Calculated properties

With LDA, we obtain for SrZn₂F₆ [C2/m] (remark: doubtful) a hole eff. mass (directional harmonic avg.) of 5.178 m_e. With r²SCAN, we obtain for TiV₂B₄ [Immm] a volume per atom of 9 A^3/atom. With r²SCAN+U, we obtain for FeS₂O₆ [P-1] a C45 of -1.8 GPa, a C46 of -0.3 GPa and a C56 of 0.3 GPa. With r²SCAN, we obtain for Cd₂BiSbO₆ [R-3] a lowest zone-center optical phonon frequency (negative if imaginary) of 54.23 cm-1, a direction-averaged optical dielectric constant of 4.949, a directionally averaged long-wavelength refractive index of 2.225 and a refractive index difference n_e − n_o of 0.033. Calculations on RuP₃O₉ [P-1] (at 300 K) with r²SCAN yield a median mean free path (MFP) of heat-conducting phonons of 36 nm, a median group velocity v_g of the heat carriers of 3.0 km/s and a median lifetime of the phonons responsible for heat conduction of 11 ps. Calculations on Li₂AgMnBr₆ [P1] with r²SCAN+U+rVV10 yield an Ag magnetic moment of -0.22 Bohr magnetons and a Mn magnetic moment of 4.35 Bohr magnetons. With r²SCAN+U, we obtain for Ag₃MnCl₆ [P2₁/c] a saturation magnetic polarisation J_s of 0.21 T and a DOS spin polarization at E_F of 60 %. With r²SCAN, we obtain for BaFeCoAs₂ [I-4m2] a largest local spin moment inside an integration sphere of 2.88 Bohr magnetons. With r²SCAN+rVV10, we obtain for Np-237 Moessbauer spectrometry of Cs₂LiNp₃S₈ [P1] an average isomer shift relative to NpAl₂ of -9 mm/s. Calculations on Ba2YPoO6 [R-3] with r²SCAN yield a saturation magnetic polarisation J_s of 0.054 T and a DOS spin polarization at E_F of 15 %. With r²SCAN+rVV10 with HSE06 band edges, we obtain for substitutional Li on the Zn site in HgZn₂Se₃ [Cc] (site 4a at 0.0 0.25 0.51, in the growth that favours it most) a defect formation energy ΔH_D,q (q = +1, E_F = E_V) of 1.33 eV, a defect formation energy ΔH_D,q (q = 0, E_F = E_V) of 0.85 eV and a defect formation energy ΔH_D,q (q = -1, E_F = E_V) of 0.89 eV. With r²SCAN, we obtain for Zr₂PdPtAl₂ [P-6m2] an ε_1 at 633 nm of -3.4 and an Im(ε) at 633 nm of 16.